Calculated properties

| crystal | symmetry | functional | result |
|---|---|---|---|
| Ta4WV | P4/mmm | HSEsol | unit cell volume 99.28 Å³; number of atoms in the cell 6 |
| TiZn3 | P63/mmc | DFT (r2SCAN) | unit cell volume (Z = 2) 115.3 Å³; volume per atom 14.41 Å³ |
| CaPbCl4 | P4/mmm | optB88-vdW | unit cell volume 163.3 Å³; number of formula units Z 1 |
| EuZn2PAs | P3m1 | DFT (PBEsol) | unit cell volume 98.92 Å³; number of atoms in the cell 5; volume per atom 19.78 Å³ |
| Mg4Cr4P4Br3Cl | Imm2 | DFT (PBEsol) | unit cell volume (32 atoms) 761.3 Å³ |
| LaRu2As2 | I4/mmm | DFT (r2SCAN) | unit cell volume (Z = 2) 190.9 Å³ |
| Ti29N30 | P-1 | DFT (r2SCAN) | unit cell volume (59 atoms) 565.8 Å³; volume per atom 9.590 Å³ |
| AlBP2 | R3m | DFT (PBEsol) | unit cell volume (hexagonal axes) 190.4 Å³; number of formula units Z 3 |
| Mg3Cd3Se4S2 | Cm | LAK | unit cell volume 651.1 Å³; number of formula units Z 2 |
| Ti5In | Amm2 | r2SCAN+D3(BJ) | unit cell volume 210.9 Å³; number of atoms in the cell 12; volume per atom 17.57 Å³ |
| Ag8Ge3SiSe4S8 | Cm | r2SCANh | unit cell volume 1117 Å³; number of atoms in the cell 48 |
| CaZr2O2N2 | Cmc21 | rev-vdW-DF2 | unit cell volume 357.8 Å³; number of formula units Z 4 |
| gamma′-GaSe | R-3m | HSE06+D3(BJ) | unit cell volume (hexagonal axes) 284.0 Å³; number of formula units Z 6; volume per atom 23.66 Å³ |
| Sc5Ge2 | Ibam | DFT (r2SCAN) | unit cell volume (140 atoms) 3004 Å³ |
| PtC | R-3m | rev-vdW-DF2 | unit cell volume (hexagonal axes) 145.5 Å³; number of atoms in the cell 12 |
| ZnMnPa2O8 | C2 | DFT (r2SCAN) | unit cell volume (24 atoms) 281.0 Å³ |
| ZnB12O14(OH)10 | P21/c | SCAN | unit cell volume 826.3 Å³; number of atoms in the cell 94; volume per atom 8.790 Å³ |
| ZrNbSi | P3m1 | DFT (r2SCAN) | unit cell volume 58.46 Å³; number of formula units Z 1; volume per atom 19.49 Å³ |
| Mn7Ge2 | P-3m1 | DFT (PBE) | unit cell volume 105.1 Å³; number of atoms in the cell 9 |
| Nb3TeIBr3Cl3 | P-3m1 | r2SCAN+rVV10 | unit cell volume 588.1 Å³; number of atoms in the cell 22 |
| LaLuAl2O6 | I-42m | PET-OMat-S (machine-learned potential) | unit cell volume 211.8 Å³; number of atoms in the cell 20 |
| HfNb9C2P7SBr | R3m | r2SCAN+D4 | unit cell volume (hexagonal axes, Z = 3) 993.5 Å³ |
| SrMg2P2O8 | R-3 | r2SCAN+D4 | unit cell volume (hexagonal axes, Z = 3) 432.3 Å³ |
| rock-salt EuS | - | rVV10 | unit cell volume 200.0 Å³; number of formula units Z 4; volume per atom 25.00 Å³ |